Simulation summary

r2SCAN run on orthorhombic Ga2Mg5Sr (space group Immm) finished: ħω_p (intraband, unscreened) = 4.55 eV, minimum principal-axis bare plasma energy ħω_p,min = 4.44 eV, energy of the lowest-lying plasmon = 11.37 eV, localized surface plasmon resonance quality factor −ε1/ε2 at 633 nm = 0.31, percentage of solar radiation absorbed by an opaque slab = 36 %, VLT (10 nm film) = 18 %
r2SCAN run on Ba3SrAg4Se6 (space group Cm) finished: direction-averaged hole mass mh (harmonic mean) = 0.505 m₀, ΔE_mix vs. C2/m Ba2Ag2Se3 and C2/m Sr2Ag2Se3 = -7.657 meV atom⁻¹
r²SCAN+U run on trigonal MnCaSrF6 (space group P312) finished: absolute value of eQV_zz/h at the calcium nucleus = 0.976 MHz, highest pure quadrupole resonance frequency of calcium = 0.209 MHz, Vzz at the Mn nucleus = 1.14 ×10²¹ V/m², ηQ(Mn) = 0.00, absolute value of eQV_zz/h at the manganese nucleus = 9.12 MHz, highest pure quadrupole resonance frequency of manganese = 2.74 MHz
r²SCAN+rVV10 run on melt-quenched amorphous Si35.6Zr1.9O37.5N25 (remark: a learned potential made the glass; the cells have voids) finished: density = 2.61 g/cc
r²SCAN+rVV10 run on monoclinic SnCdAg2Se2S2 (space group C2) finished: nearest-neighbour Sn–S distance = 2.43 Å, nearest-neighbour Ag–S distance = 2.50 Å, nearest-neighbour Sn–Se distance = 2.55 Å, nearest-neighbour Cd–S distance = 2.56 Å
r2SCAN run on tetragonal ordered RhIn0.5Ga0.5 (space group P4/mmm) finished: worst-axis resistivity scaling figure of merit ρ0 × λ = 16.1 ×10⁻¹⁶ Ω m²
HSE06 run on triclinic C10H11ClCuN4O (space group P-1) finished: calculated energy gap = 3.4 eV
BLYP run on Hf4Pt2NiPdGe4 (space group Cm) (remark: doubtful: it includes the strain energy of another functional's geometry) finished: ΔE_mix vs. R3m Hf2PtNiGe2 and R3m Hf2PtPdGe2 = 1.158 meV atom⁻¹
r2SCAN run on wurtzite AlN (space group P6_3mc), Ga at the Al position neighboring Ge at the Al position finished: lowest calculated energy vs. the NN pair (charge +1, separation 4.37 Å) = 0.01 eV
r2SCAN run on (10-12) hexagonal Mg19SiN10S2 surface (space group P6_3/mmc) finished: surface formation energy = 1.4 J/m²
r²SCAN+rVV10 run on monoclinic Pt2Ir3P2 (space group C2/m) finished: density = 16.64 g/cc, ΔE vs. competing phases = 10 meV atom⁻¹, cohesive energy per atom = 6.42 eV atom⁻¹, D(EF) = 0.32 per eV per atom
r2SCAN run on hexagonal KScSe2O6 (space group P6_3mc) finished: m*_DOS (electrons) = 3.2 m₀, electron effective density of states (Nc) at 300 K = 1.4e+20 cm⁻³, energy of the next conduction band above the lowest one = 0.00 eV, effective mass (holes) = 2.9 m₀, valence band DOS mass = 4.1 m₀, NV (300 K) = 2.1e+20 cm⁻³
r²SCAN+rVV10 run on hexagonal BaRbSb (space group P6_3/mmc) finished: formation energy from the elements = -1.0 eV atom⁻¹
r2SCAN run on hexagonal Ir2Mg4GeSi (space group P-6m2) finished: electron-phonon interaction constant λel-ph = 0.24, percentage of the electron-phonon coupling constant λ from the three lowest branches = 31 %, superconducting transition temperature = 0.00 K, Tc^aniso = 0.00 K, renormalized Sommerfeld coefficient γ0(1 + λep) = 4.9 mJ/(K² mol of formula units), N(EF) for both spins = 0.21 per eV per atom
HSE06 run on monoclinic ordered BaGe1.5Si0.5O5 (space group P2_1) finished: calculated energy gap = 5.4 eV
r²SCAN+U run on (11-1) monoclinic SrVP2O8 surface (space group C2/m), top layer O, then a half layer of Sr and PO, from the bulk band edges finished: E_vac − E_CBM = 5.3 eV
r2SCAN run on LaSi3 (space group Cmcm) finished: DOS at the Fermi level = 0.36 per eV per atom
r2SCAN run on tetragonal AmCu2NaF8 (space group I422) finished: calculated min. direct gap = 0.60 eV, calculated band-gap energy (incl. SOC) = 0.16 eV
r2SCAN run on monoclinic Ga2Au3Cu2 (space group C2/m) finished: real part of the dielectric function at 633 nm = -19, ε2 at 633 nm = 17
r2SCAN run on Ag5Au5Zn2 (space group C2/m) finished: imaginary part of the dielectric constant due to interband transitions at 3 eV = 5.2, imaginary part of the dielectric constant due to interband transitions at 5 eV = 4.1
r2SCAN run on monoclinic InAs3O9 (space group Cc) finished: E above hull = 22 meV atom⁻¹, cohesive energy per atom = 4.18 eV atom⁻¹, density = 4.20 g/cc
HSE06 run on tetragonal AgRh4La2Sb3 (space group P-4m2), Ba at the La position, 1 in 8 finished: density of states within about 0.4 eV of the Fermi energy = 0.433 states/eV per atom
r2SCAN run on tetragonal NbZr4C4 (space group I4/m) finished: bulk modulus under hydrostatic loading = 197 GPa
HSE06 run on tetragonal AlIn6Sb7 (space group I-4m2), neutral Sb vacancy (site 2 of 4), 28-atom cell, from the pure elements (remark: doubtful: it includes the strain energy of another functional's geometry) finished: energy of formation = 2.5 eV
r2SCAN run on tetragonal BiPdMg2 (space group P4/mmm) finished: ωp = 7.29 eV, RMS Fermi velocity = 11.1 ×10⁵ m/s, ρ0 × λ = 11.1 ×10⁻¹⁶ Ω m², minimum plasma frequency = 6.75 eV, maximum plasma energy ħω_p = 7.55 eV, product of resistivity and electron mean free path along the most favourable axis = 10.7 ×10⁻¹⁶ Ω m²
AK13 run on trigonal Al6N2PAs3 (space group P3m1) (remark: doubtful: the gap is so narrow that the bands may be inverted) finished: effective mass of electrons = 0.25 m₀
r2SCAN run on monoclinic InPt2PdBa8 (space group P2/m) finished: color coordinate L* = 79, CIE 1976 a* coordinate = -6, color parameter b* = 32, CIELAB chroma C* = 32
r²SCAN+SOC run on Sr3CaHf4O12 (space group Pm), holes finished: Seebeck coefficient at 300 K and a carrier concentration of 1e+18 cm⁻³ = 707 μV/K, Seebeck coefficient at 300 K and a carrier concentration of 1e+19 cm⁻³ = 510 μV/K, Seebeck coefficient at 300 K and a carrier concentration of 1e+20 cm⁻³ = 322 μV/K, Seebeck coefficient at 300 K and a carrier concentration of 1e+21 cm⁻³ = 166 μV/K
r2SCAN run on Ta7Co6 (space group R-3m) finished: √⟨u_c²⟩ of Ta at 298 K = 0.063 Å, u_rms of Ta perpendicular to c at 298 K = 0.062 Å, √⟨u_c²⟩ of Co at 298 K = 0.070 Å, u_rms of Co perpendicular to c at 298 K = 0.063 Å
r²SCAN+rVV10 run on orthorhombic C6H7N3O3 (space group P2_12_12_1) finished: E above hull = 459 meV atom⁻¹, cohesive energy per atom = 4.62 eV atom⁻¹, density = 1.65 g/cc
HSE06 run on A-type Dy2O3, n-type carriers finished: maximum power factor per unit relaxation time (PF/τ) at 300 K = 12 ×10¹⁰ W/(m K² s), maximum power factor per unit relaxation time (PF/τ) at 600 K = 40 ×10¹⁰ W/(m K² s), maximum power factor per unit relaxation time (PF/τ) at 900 K = 69 ×10¹⁰ W/(m K² s)
r2SCAN run on orthorhombic ordered Hf0.5Ti0.5Cu2 (space group Cmmm) finished: V/N = 14 Å3/atom